DFT results

Al$_2$Fe$_9$Ta (P4/mmm) by r2SCAN+SOC => magnetization due to electron spin 1.54 T
alpha-dirhodium trioxide by DFT-PBEsol => density 8.09 g/cm3, energy relative to the most stable decomposition products 63 meV atom⁻¹; vs measured: density = 8.2 g/cm³ (hexagonal, 298 K)
P-3m1 BaMg2Bi2(0001) on P63/mmc MoSe2(0001), fit 2 by r2SCAN+rVV10 => interface separation energy 0.402 J/m2, shortest interatomic distance across the interface 2.90 Å, interface dipole potential -0.0850 eV
InAuAg$_2$ (I4/mmm) by DFT (r2SCAN) => Fermi-level density of states 0.27 per eV per atom
NdNiGa₄ (Cmcm) by DFT (r2SCAN) => reflectance (λ = 450 nm) 59 %, reflectance (λ = 550 nm) 59 %, reflectance (λ = 633 nm) 61 %, reflectance (λ = 650 nm) 61 %
MnCaNa$_2$F$_6$ (R3) by r2SCAN+U => formation energy -3.32 eV/atom
W$_2$CuYBa$_4$O$_{12}$ (P4/mmm) by hybrid DFT (HSE06) => calculated SOC-corrected band gap 1.37 eV
SnLa$_2$S$_5$ (Pbam), F$_\text{S}$ center, site 2d at 0 0.5 0.5 by hybrid DFT (HSE06) => (+/0) level relative to the valence band maximum 0.59 eV, (+/0) level's depth below the conduction band minimum 0.00 eV
Co3Ni (P-6m2) by DFT (LDA) => V/N 10.0 Å³/atom
Pb$_2$OI$_2$ (C2/m) by DFT (r2SCAN) => clamped-ion permittivity ε$_∞$ computed with the r2SCAN functional 5.98
Al$_5$Y$_4$Sr (P4/mmm) by DFT (r2SCAN) => 4d-projected local density of states at the Fermi level per eV per strontium atom 0.46, 4d-projected local density of states at the Fermi level per eV per yttrium atom 0.52, 3p-projected local density of states at the Fermi level per eV per aluminum atom 0.21
K$_2$ZrI$_6$O$_{18}$ (R$\bar{3}$), negative charge carriers (e⁻) by HSE06+SOC => Seebeck coefficient S at T = 600 K and doping concentration 1e+18 cm⁻³ -725 uV/K, Seebeck coefficient S at T = 600 K and doping concentration 1e+19 cm⁻³ -526 uV/K, Seebeck coefficient S at T = 600 K and doping concentration 1e+20 cm⁻³ -328 uV/K, Seebeck coefficient S at T = 600 K and doping concentration 1e+21 cm⁻³ -128 uV/K